MnAlSi2 in Cmc21
functional: r²SCAN
total magnetic moment per atom: 0.0 μB/atom

AgVF6 in P42/mcm
functional: r²SCAN
effective mass of holes in the a–b plane: 3.6 m₀
hole effective mass along c: 4.6 m₀

lithium cerium phosphide (Li$_{2}$CeP$_{2}$) in P$\bar{3}$m1, No. 164
functional: r²SCAN+SOC
remark: The undoped crystal's own electrons and holes change the coefficient by 10 μV/K or more up to 10¹⁸ per cm³ at 600 K and up to 10¹⁹ at 900 K, and the second set's often at heavier doping and lower temperature too. Those values hang on the gap, and on giving electrons and holes the same relaxation time. r2SCAN usually makes a gap too narrow. HSE06 gives these bands a gap of 1.36 eV
σ$_{a}$/τ (undoped, 600 K): 0.014 ×10¹⁸ per Ω m s
σ$_{a}$/τ (undoped, 900 K): 0.36 ×10¹⁸ per Ω m s
undoped electrical conductivity over relaxation time along the c axis at 600 K: 0.014 ×10¹⁸ per Ω m s
undoped electrical conductivity over relaxation time along the c axis at 900 K: 0.36 ×10¹⁸ per Ω m s

AuGe$_{2}$S$_{2}$ in C2/m, No. 12
functional: r²SCAN+rVV10
unscreened Drude plasma frequency ħω_p: 2.39 eV
minimum unscreened plasma energy over polarizations: 0.84 eV
lowest-energy plasmon: 18.23 eV
solar absorptance of an opaque sample: 62 %
daylight transmittance of a 10 nm film: 37 %
width of the hyperbolic region: 0.24 eV

strontium niobium fluoride (SrNbF$_{6}$) in C2, No. 5
functional: r²SCAN
formation energy from the elements: -3.6 eV per atom

Zr-Pd-Al compound ZrPdAl in Pnma, No. 62
functional: r²SCAN
Zr 4d PDOS per atom integrated over occupied states: 3.0
centroid of the occupied Zr 4d PDOS (E$_{F}$ = 0): -1.81 eV
Pd 4d PDOS per atom integrated over occupied states: 9.2
centroid of the occupied Pd 4d PDOS (E$_{F}$ = 0): -3.83 eV
Al 3p PDOS per atom integrated over occupied states: 2.3
centroid of the occupied Al 3p PDOS (E$_{F}$ = 0): -2.57 eV

cesium indium vanadium chloride (CsInVCl$_{6}$) in P312, No. 149, spins parallel
functional: LDA
total magnetic moment per atom: 0.3 μB/atom

neptunium selenide (Np$_{3}$Se$_{5}$) in Pnma, No. 62
functional: r²SCAN
total magnetic moment per atom: 1.4 μB/atom